First-principles data

DFT-PBE predicts that cubic GaAl3Sb4 in No. 215 has a cell volume V of 241.6 Å³, a number of atoms in the cell of 8 and a volume per atom of 30.20 Å³. DFT-PBEsol predicts that MgCd2ZnSe4 in Pm has a unit cell volume of 209.5 Å³ and a number of formula units Z of 1. DFT-r2SCAN predicts that rhombohedral AuCa2N in No. 166 has a conventional cell volume (hexagonal axes, Z = 3) of 243.3 Å³. DFT-r2SCAN predicts that LiMgF3 in Im-3 has a conventional cell volume (40 atoms) of 406.8 Å³. DFT-r2SCAN gives orthorhombic Al5Ag4Ca3Si2 in No. 71 a unit cell volume of 550.2 Å³ and a number of atoms in the cell of 28. DFT-PBE predicts that trigonal GaSc2N3 in No. 164 has a volume of the unit cell of 65.66 Å³ and a number of atoms in the cell of 6. r²SCAN+U gives monoclinic Co2NiSiO4 in No. 8 a unit cell volume of 180.6 Å³ and a number of formula units Z of 2. DFT-r2SCAN predicts that cubic V8C7 in No. 212 has a unit-cell volume (60 atoms) of 571.8 Å³. DFT-PBEsol predicts that orthorhombic Th4N2Sb2SO in No. 21 has a conventional cell volume (Z = 2) of 442.0 Å³ and a volume per atom of 22.10 Å³. DFT-HSE06 gives hexagonal GaAgZr in No. 194 a conventional cell volume (6 atoms) of 110.4 Å³ and a volume per atom of 18.40 Å³. DFT-PBE gives orthorhombic Sb2Al2P3As in No. 38 a cell volume V of 409.2 Å³ and a number of formula units Z of 2. r²SCAN+rVV10 predicts that monoclinic Sn2InCuSiN4 in No. 14 has a volume of the unit cell (Z = 4) of 547.2 Å³ and a volume per atom of 15.20 Å³. r²SCAN+rVV10 gives tetragonal NiRh4Ir4 in No. 139 a cell volume (Z = 2) of 242.6 Å³. rev-vdW-DF2 predicts that tetragonal GaAgO2 in No. 123 has a cell volume (Z = 1) of 51.61 Å³ and a volume per atom of 12.90 Å³. DFT-r2SCAN gives BaAg2SiS3Se in Cm a conventional cell volume of 381.9 Å³ and a number of atoms in the cell of 16. DFT-PBEsol predicts that monoclinic W2Ba4SO7 in No. 12 has a unit cell volume of 460.5 Å³, a number of atoms in the cell of 28 and a volume per atom of 16.45 Å³. SevenNet-0+D3(BJ) (machine-learned potential) predicts that cubic Sr2Si has a unit cell volume of 425.2 Å³, a number of atoms in the cell of 12 and a volume per atom of 35.43 Å³. DFT-r2SCAN predicts that tetragonal Mn2ScH4 in No. 88 has a volume of the conventional unit cell of 240.5 Å³, a number of atoms in the cell of 28 and a volume per atom of 8.590 Å³. DFT-r2SCAN gives trigonal Am6NiSi2S14 in No. 143 a cell volume (Z = 1) of 495.7 Å³ and a volume per atom of 21.55 Å³. r²SCAN+U+rVV10 predicts that rhombohedral Fe3K2F8 in No. 148 has a conventional cell volume (hexagonal axes, Z = 3) of 615.4 Å³. HISS predicts that hcp In in No. 194 has a volume of the conventional unit cell (2 atoms) of 53.12 Å³ and a volume per atom of 26.56 Å³. r²SCAN+SOC gives tetragonal In5Ta4Zn in No. 123 a unit cell volume of 194.7 Å³ and a number of atoms in the cell of 10. DFT-r2SCAN predicts that tetragonal Nb2Ge in No. 140 has a unit cell volume of 204.4 Å³ and a number of atoms in the cell of 12. DFT-r2SCAN predicts that Cu7Au in Fm-3m has a unit cell volume (Z = 4) of 394.2 Å³. PET-OMat-S+D3(BJ) (machine-learned potential) gives trigonal Sb2Se3 in No. 164 a unit cell volume of 134.7 Å³, a number of formula units Z of 1 and a volume per atom of 26.93 Å³. r²SCAN+rVV10 predicts that trigonal MoHgAs2Se2 in No. 156 has a unit cell volume of 139.6 Å³, a number of atoms in the cell of 6 and a volume per atom of 23.27 Å³. r²SCAN+rVV10+SOC predicts that hexagonal MgGeS2 in No. 186 has a unit cell volume of 180.8 Å³ and a number of formula units Z of 2. r²SCAN+rVV10 gives tetragonal Rb2TeO4 in No. 139 a cell volume V (Z = 2) of 221.8 Å³. PET-OMat-S+D3(BJ) (machine-learned potential) gives cubic He in No. 225 a cell volume of 44.94 Å³ and a number of atoms in the cell of 4. DFT-PBEsol predicts that antiperovskite InSc3N has a volume of the unit cell of 85.95 Å³ and a number of atoms in the cell of 5. DFT-r2SCAN predicts that La2AlAs in Cmcm has a volume of the conventional unit cell (16 atoms) of 489.6 Å³ and a volume per atom of 30.60 Å³. DFT-r2SCAN gives trigonal RhBe35O36 in No. 156 a volume of the unit cell of 507.6 Å³ and a number of formula units Z of 1.